| Formula | Symmetry | System | Functional | Average isomer shift relative to the SmPd3 source [mm/s] |
|---|---|---|---|---|
| Gd3BiO4Cl4 | Amm2 | 155Gd Mössbauer spectrum | r²SCAN | 0.55 |